Computed values

Within r2SCAN, Co2Ni3Pt3 in Immm is found to have a total spin moment of 7.42 μB/formula unit.